Calculated properties

ordered Li₄Sn₀.₅Ge₀.₅O₄ [Amm2], sheared by +1.5% between the [010] and [001] axes by GGA-PBEsol → absorption edge at α = 10 μm⁻¹ 3.925 eV, 589 nm reflectivity 9.550 %, n at 589 nm 1.895, extinction coefficient at 589 nm 0.000, n at 193 nm 2.143, extinction coefficient at 193 nm 0.492